Calculated properties

Task: estimate the MS2 result for the Ta-Mo-Pd compound Ta2MoPd (Fm-3m, no. 225).
Answer: unit cell volume (Z = 4) 261.5 Å³

Task: estimate the SevenNet-0 (machine-learned potential) result for Y2Cu2Ge (Cmmm).
Answer: cell volume (Z = 2) 194.6 Å³ and volume per atom 19.46 Å³

Task: estimate the r2SCAN result for silver rhenium technetium oxide (Ag2ReTcO8) (I-4, no. 82).
Answer: conventional cell volume 329.0 Å³ and number of formula units Z 2

Task: estimate the r2SCAN result for rubidium nickel phosphide (Rb2NiP2) (Pnma, no. 62).
Answer: conventional cell volume (Z = 4) 572.0 Å³